Computed values

K2BiPaO6 [Fm-3m]
functional: r²SCAN with spin–orbit coupling
valence-band split-off energy: 0.018 eV
hole-band spin splitting: 0.00 meV
VB spin-splitting coefficient α: 0.00 eV Å
conduction band spin-splitting energy: 0.00 meV
conduction-band spin-splitting coefficient α: 0.00 eV Å

crystalline pyrazine (C4H4N2), (012) face
functional: r²SCAN+rVV10
E_surf: 0.16 J/m2

RbLaMnWO6 [P21]
functional: r²SCAN+U
mean Bader basin volume V_Bader of Rb: 20.7 Å³
mean Bader basin volume V_Bader of La: 17.7 Å³
mean Bader basin volume V_Bader of Mn: 9.8 Å³
mean Bader basin volume V_Bader of W: 8.5 Å³
mean Bader basin volume V_Bader of O: 12.8 Å³

Cs2NaBiBr6 [P21/c]
functional: r²SCAN+rVV10
E above hull: 5 meV/atom
cohesive energy (E_coh): 2.98 eV per atom
theoretical density: 4.48 g/cm3
ΔEf with SOC: -1.525 eV per atom

Al3Sn(BO3)4 [R32]
functional: DFT (r2SCAN)
Sn spin moment magnitude (with SOC): 0.21 μB

Sr2ThH8 [Immm]
functional: r²SCAN shifted to the HSE06 gap
calculated excess of the optical onset over the energy gap: 0.86 eV
direct-transition absorption onset at α = 10 × 10⁴ cm⁻¹: 3.31 eV
α_dir(589 nm): 0.00 per μm
η_max of an ideal 0.5 μm thick solar cell (direct transitions only): 1.7 %

Zr6GeSb2 [P-62m], (10-10) face, 6.5-Å-thick slab
functional: hybrid DFT (HSE06)
calculated electronic band gap: 0.00 eV

NbRhNi4 [F-43m]
functional: PBEsol+SOC
average DOS within approximately ±0.4 eV of the Fermi level: 1.210 states/eV per atom

BiCrGeO6 [P42nm]
functional: r²SCAN+U
maximum integrated spin magnetization within an atomic sphere: 2.40 μB
average spin splitting within 1 eV below the valence band maximum: 0.043 eV
average spin splitting in the lowest 1 eV of unoccupied states: 0.020 eV
ΔE (lowest non-altermagnetic order minus lowest altermagnetic order): 0.0 meV per magnetic atom

Ca2Pd4GaGe3 [P-4m2]
functional: DFT (r2SCAN)
single-crystal elastic constant C11: 134 GPa
single-crystal elastic constant C12: 61.6 GPa
single-crystal elastic constant C13: 97.3 GPa
single-crystal elastic constant C33: 136 GPa
single-crystal elastic constant C44: 33.6 GPa
single-crystal elastic constant C66: 20.8 GPa

zinc-blende BN, K_i migration, singly positive
functional: hybrid DFT (HSE06)
remark: this method missed its lab check
3D migration barrier: 1.51 eV

glassy Si0.53Mg0.3Al0.17O1.61
functional: r²SCAN+rVV10
remark: a learned potential made the glass; this method failed its lab check; its conductivities tend to be low
Allen-Feldman thermal conductivity at 100 K: 0.494 W m-1 K-1
Allen-Feldman thermal conductivity at 150 K: 0.709 W m-1 K-1
Allen-Feldman thermal conductivity at 200 K: 0.859 W m-1 K-1
Allen-Feldman thermal conductivity at 250 K: 0.965 W m-1 K-1
Allen-Feldman thermal conductivity at 400 K: 1.14 W m-1 K-1
Allen-Feldman thermal conductivity at 500 K: 1.20 W m-1 K-1

type-II clathrate Ge, T/K = 300
functional: DFT (r2SCAN)
median free path ℓ of the phonons that carry heat: 710 nm
median group velocity of heat-carrying phonons: 2.9 km s⁻¹
median phonon lifetime (heat-carrying modes): 200 ps

SrAl5 [P6/mmm], (20-21) face
functional: r²SCAN+rVV10
E_vac − EF: 3.39 eV

Ba3MgTe2O9 [P-3m1]
functional: DFT (r2SCAN)
N(EF) including spin-orbit coupling: 0.009 per eV per atom

β-Ga2O3 (001)–PtTe interface
functional: DFT (r2SCAN)
interface energy per unit area: 1.61 J/m2

Gd5Y3O12 [I212121], (011) face, GdO3 termination above GdY, GdO3 and O and, on the other side, O termination above GdO
functional: DFT (r2SCAN)
average surface energy: 1.27 J/m2
filled surface-state position with respect to the VB maximum: 0.27 eV
energy of the lowest unoccupied surface state below the CBM: 0.57 eV
average tensile surface stress (τ11 + τ22)/2: 0.3 N/m

rhombohedral NdAlO3 (01-12)/orthorhombic Rh2O3 (100) interface
functional: r²SCAN+rVV10
shortest nearest-neighbour distance across the interface: 1.97 Å

TaNb3C2Sb2 [P3m1]
functional: PET-OMat-S (machine-learned potential)
lowest zone-centre optic mode frequency (negative when imaginary): 68.79 1/cm

Sc2InS [R-3m]
functional: GAM
average DOS within approximately ±0.4 eV of the Fermi level: 0.502 states/eV per atom

MoCo2B2 [I4/mmm]
functional: DFT (PBEsol)
compression modulus: 323 GPa

La2PtGe2 [I41/amd]
functional: DFT (r2SCAN)
theoretical density: 8.28 g/cm3
energy relative to the most stable decomposition products: 47 meV/atom
cohesive energy (E_coh): 5.32 eV per atom
electronic density of states at the Fermi level N(EF): 0.63 per eV per atom

Dy3InS6 [Pnnm], (100) face, S termination above half a plane of Dy, DyS and 2 S
functional: DFT (r2SCAN)
remark: 4f levels left out
calculated E_gap at the surface: 1.33 eV

Hf2TaZrS8 [P3m1]
functional: r²SCAN+rVV10
theoretical density: 5.645 g/cm3
average nearest-neighbour interatomic distance: 2.529 Å
a-axis lattice constant: 3.576 Å
lattice parameter c: 23.52 Å
mean distance between the zirconium site and the 6 closest atoms: 2.546 Å

Y2S3 [Pnma], T/K = 300
functional: DFT (r2SCAN)
phonon frequency at 50% of cumulative κ_lat (grain size 100 nm): 81 1/cm
phonon frequency at 90% of cumulative κ_lat (grain size 100 nm): 168 1/cm

LaPt2Sn2 [P21/m]
functional: DFT (r2SCAN)
elastic shear modulus: 22.6 GPa
Young's modulus: 63.6 GPa
Poisson's ratio ν: 0.41
theoretical density: 11.2 g/cm3
inverse volume compressibility: 116 GPa
universal anisotropy factor AU: 3.3

K2NiF4-type Rb2MgF4
functional: PBE0
calculated electronic band gap: 9.24 eV

CoNi5 [P4/mmm]
functional: DFT (r2SCAN)
unscreened plasma frequency: 6.95 eV
r.m.s. Fermi speed: 4.32 ×10⁵ m/s
product of electrical resistivity ρ and carrier mean free path λ: 5.83 ×10⁻¹⁶ Ω m²
minimum plasma frequency: 6.59 eV
max. plasma freq.: 7.12 eV
product of resistivity and electron mean free path along the most favourable axis: 5.06 ×10⁻¹⁶ Ω m²

Ra2YUO6 [I4/m]
functional: r²SCAN+U
U spin moment magnitude (with SOC): 0.84 μB

Ni4VSi3 [Cmm2]
functional: DFT (PBEsol)
calculated electronic band gap: 0.00 eV

SnGe4Te4Se [R3m], 119Sn Mössbauer effect
functional: r²SCAN+rVV10
isomeric shift of Sn referred to CaSnO3 or SnO2: 3.39 mm/s
Sn quadrupole splitting: 0.32 mm/s
tin electric field gradient (Vzz): -3.88 ×10²¹ V/m²
asymmetry parameter of the electric field gradient at Sn: 0.00

ZnGa2S4 [P-42m]
functional: hybrid DFT (HSE06)
calculated electronic band gap: 3.18 eV